DFT results

Crystal	Space group	Case	Functional	Remark	Result
apatite-type Sr$_{5}$(PO$_{4}$)$_{3}$F	-	-	DFT (r2SCAN)	-	Pugh's ratio B/G 1.95; longitudinal acoustic velocity 5.84 km/s; transverse acoustic velocity 3.22 km/s; mean acoustic wave velocity 3.59 km/s; Debye characteristic temperature 441 K; lower limit of lattice thermal conductivity 1.2 W/(m K)
Y2Rh9B6	P6/mmm	-	DFT (r2SCAN)	metallic, and in good metals electrons carry most of the heat	Wiedemann–Franz electronic thermal conductivity at room temperature 63 W/(m K); Pugh's ratio B/G 2.01; longitudinal acoustic velocity 6.56 km/s; transverse acoustic velocity 3.58 km/s; mean acoustic wave velocity 4.00 km/s; Debye characteristic temperature 500 K; lower limit of lattice thermal conductivity 1.3 W/(m K)
tetragonal GdIn	No. 123	-	DFT (r2SCAN)	-	resistivity–mean free path product along the worst axis 42.3 ×10⁻¹⁶ Ω m²
hexagonal Sc$_{3}$CoGa$_{3}$Si$_{2}$	No. 189	-	DFT (r2SCAN)	-	interband imaginary permittivity ε″ at 0.5 eV 19; interband imaginary permittivity ε″ at 0.75 eV 8.8; interband imaginary permittivity ε″ at 1 eV 20; interband imaginary permittivity ε″ at 1.25 eV 20; interband imaginary permittivity ε″ at 1.5 eV 24; interband imaginary permittivity ε″ at 2 eV 23
orthorhombic YZr$_{2}$Ni$_{3}$InBi$_{2}$	No. 44	temperature: 900, bands: hse06, carriers: electrons, doping: 19	AMSET without the carriers' screening of phonons (r2SCAN's bands fitted to HSE06's, with spin-orbit coupling)	-	μ$_{e}$ (AMSET, 900 K) 78 cm²/(V s); second-best-axis μ$_{n}$ at 900 K computed with AMSET 76 cm²/(V s); ratio of POP to total scattering rate for electrons in the pristine crystal at T = 900 K 97 %; inverse electron lifetime due to polar phonons in the impurity-free crystal at 900 K 39.7 per ps; electron mobility at n = 10¹⁹ cm⁻³ and 900 K (AMSET) 74 cm²/(V s); AMSET n-type conductivity at 900 K for n = 10¹⁹ cm⁻³ 459 S/cm
monoclinic NaCuCoO$_{4}$	No. 10	-	r2SCAN+U	-	magnitude of the Cu quadrupole coupling constant 2.17 MHz; Cu NQR frequency ν$_{NQR}$ (highest line) 1.14 MHz; main component V$_{zz}$ of the EFG tensor at Co -0.62 ×10²¹ V/m²; Co quadrupolar asymmetry parameter η$_{Q}$ 0.74; magnitude of the Co quadrupole coupling constant 6.28 MHz; Co NQR frequency ν$_{NQR}$ (highest line) 1.27 MHz
cubic Cs$_{2}$AgCeBr$_{6}$	No. 225	-	r2SCAN+U	-	stiffness coefficient c$_{11}$ 37.2 GPa; stiffness coefficient c$_{12}$ 16.2 GPa; stiffness coefficient c$_{44}$ 7.0 GPa
P-3m1 SnSe$_{2}$(0001)/P4/nmm SrTiN$_{2}$(001) stack	-	-	r2SCAN+rVV10	-	work per unit area to separate the interface into two free surfaces 0.631 J/m2; shortest distance across the interface 3.15 Å; dipole potential step across the interface 2.58 eV
Li2HgPbO4	I-42m	-	DFT-PBEsol	-	lowest ω$_{opt}$(Γ) (< 0 if imaginary) 50.56 cm⁻¹
Ag$_{x}$Cu$_{1-x}$InSe$_{2}$ (x = 0.375)	No. 122	random alloy	hybrid DFT (HSE06)	-	calculated E$_{gap}$ 0.82 eV
monoclinic Ba$_{6}$Te$_{2}$Se$_{3}$S	No. 12	-	r2SCAN+rVV10 and r2SCAN	-	frequency of the strongest IR mode 120 cm⁻¹; intensity of the strongest infrared line 383 km/mol; combined IR intensity of all vibrational modes 2480 km/mol; highest infrared-active longitudinal optical mode frequency 193 cm⁻¹
Mo0.75Hf0.25Se2	R3m	random alloy	r2SCAN+rVV10	-	average magnitude of the local Mo spin moment (atomic spheres) 0.11 μB
orthorhombic Si$_{2}$H$_{2}$S$_{3}$	No. 62	-	HSE06+D3	-	E$_{f}$ -0.47 eV per atom
tetragonal TaAuZn$_{2}$	No. 123	-	DFT (r2SCAN)	-	DOS at the Fermi level 0.28 per eV per atom
VFeNiIr	Pmmm	-	DFT (r2SCAN)	metallic, and in good metals electrons carry most of the heat	Pugh's ratio B/G 1.79; longitudinal acoustic velocity 5.68 km/s; transverse acoustic velocity 3.21 km/s; mean acoustic wave velocity 3.57 km/s; Debye characteristic temperature 459 K; lower limit of lattice thermal conductivity 1.3 W/(m K)
orthorhombic K$_{2}$BaSnSb$_{2}$	No. 26	-	r2SCAN+rVV10	-	mean net atomic charge of K from Bader analysis 0.74 e; mean net atomic charge of Ba from Bader analysis 1.26 e; mean net atomic charge of Sn from Bader analysis -0.11 e; mean net atomic charge of Sb from Bader analysis -1.32 e
Cl6CsLiPa	#163	-	r2SCAN+rVV10	-	spontaneous magnetization 0.038 T
monoclinic NdMoBO$_{6}$	No. 14	-	DFT (r2SCAN)	-	highest infrared-active longitudinal optical mode frequency 1451 cm⁻¹
cubic NiCo$_{5}$S$_{8}$	No. 216	at 300 kelvin	DFT (r2SCAN)	metallic, and in good metals electrons carry most of the heat; the lattice part leaves out scattering by electrons, so may be too high	κ$_{lat}$ 19 W/(m K); isotopically pure lattice thermal conductivity 19 W/(m K); lattice thermal conductivity of a polycrystal with 100 nm grains 9.8 W/(m K); thermal diffusivity of the lattice 7.9 mm²/s; volumetric heat capacity at constant volume 2.44 MJ/(m³ K); specific-heat-weighted anharmonic phonon linewidth in percent of frequency 0.54
tetragonal FeNi$_{2}$HgN	No. 123	-	DFT (r2SCAN)	doubtful: two programs disagree under PBEsol	DOS near E$_{F}$ (about ±0.2 eV) 0.430 states/eV per atom; spin polarisation in the vicinity of the Fermi level -21.58 %
tetragonal Hf$_{2}$TiAuC	No. 123	-	DFT (r2SCAN)	metallic, and in good metals electrons carry most of the heat	Pugh's ratio B/G 1.52; longitudinal acoustic velocity 5.18 km/s; transverse acoustic velocity 3.07 km/s; mean acoustic wave velocity 3.40 km/s; Debye characteristic temperature 398 K; lower limit of lattice thermal conductivity 0.97 W/(m K)
monoclinic Cs$_{2}$BaThS$_{4}$	No. 10	-	r2SCAN+rVV10	without LO-TO splitting	highest Γ-point phonon frequency 280 cm⁻¹
Ibam SiS$_{2}$(100)/P6$_{3}$mc AlN(11-20) stack	-	-	r2SCAN+rVV10	-	work per unit area to separate the interface into two free surfaces 0.335 J/m2; shortest distance across the interface 2.53 Å; dipole potential step across the interface -0.875 eV
MnRu/a-Al$_{2}$O$_{3}$ interface	-	-	r2SCAN with HSE06 band edges	a learned potential made the glass; doubtful	Φ$_{Bp}$ 4.079 eV
tetragonal BaNi$_{2}$InSn	No. 129	-	DFT (r2SCAN)	-	atomic volume 22.3 Å3/atom
monoclinic Nd(S$_{2}$O$_{7}$)(HSO$_{4}$)	No. 14	-	r2SCAN shifted to the HSE06 gap	-	n$_{∞}$ 1.59; optical permittivity ε$_{opt}$ 2.53; 589 nm refractive index 1.60; zero-frequency electronic birefringence Δn(0) 0.012; birefringence (λ = 589 nm) 0.012; constringence 72
Ag6SiO4(SeO4)	I41/amd	interstitial H, in equilibrium with the phases into which the crystal would decompose	r2SCAN with HSE06 band edges	further charges may be stable	midgap formation energy 0.87 eV
monoclinic Ti$_{2}$BiSb	No. 4	-	DFT (LDA)	-	calculated E$_{gap}$ 0.00 eV
MgAgAs-type ErPdSb	-	at 600 kelvin	DFT (r2SCAN)	-	phonon frequency below which 50% of the heat is carried for a grain size of 100 nm 69 cm⁻¹; phonon frequency below which 90% of the heat is carried for a grain size of 100 nm 122 cm⁻¹
orthorhombic MnS	No. 72	-	DFT (r2SCAN)	-	energy relative to competing phases 110 meV/atom
tetragonal VNi$_{2}$Si$_{2}$	No. 139	-	HSE12s	-	calculated E$_{gap}$ 0.00 eV
monoclinic TiGeSe$_{6}$	No. 12	-	r2SCAN+rVV10	-	centroid of the occupied Se 4p PDOS (E$_{VBM}$ = 0) -3.18 eV